First-principles data

With r2SCAN, we obtain for Ca2Ni3AgAs4 [P-4m2] a bare Drude plasma energy of 3.82 eV, a minimum Drude plasma frequency over polarization directions of 2.93 eV, a position of the lowest plasmon resonance of 16.10 eV, a plasmonic quality factor −ε_1/ε_2 at 633 nm of 0.65, an opaque-surface solar absorptance α_sol of 43 % and a VLT (10 nm film) of 54 %. Calculations on Ba₂IrPtN [P4/mmm] with r2SCAN+rVV10 yield a bare Drude plasma energy of 3.91 eV, a minimum Drude plasma frequency over polarization directions of 0.94 eV, a position of the lowest plasmon resonance of 11.22 eV, an opaque-surface solar absorptance α_sol of 51 %, a VLT (10 nm film) of 38 % and an energy width ΔE of the hyperbolic window of 0.73 eV. With r2SCAN, we obtain for Co2PdP [Cmcm] a bare Drude plasma energy of 3.82 eV, a minimum Drude plasma frequency over polarization directions of 3.60 eV, a position of the lowest plasmon resonance of 20.91 eV, a plasmonic quality factor −ε_1/ε_2 at 633 nm of 0.08, an opaque-surface solar absorptance α_sol of 43 % and a VLT (10 nm film) of 24 %. With r2SCAN, we obtain for Sc₃Mg₄Pd₄ [Immm] a bare Drude plasma energy of 4.08 eV, a minimum Drude plasma frequency over polarization directions of 3.92 eV, a position of the lowest plasmon resonance of 10.39 eV, a plasmonic quality factor −ε_1/ε_2 at 633 nm of 0.99, an opaque-surface solar absorptance α_sol of 31 % and a VLT (10 nm film) of 41 %.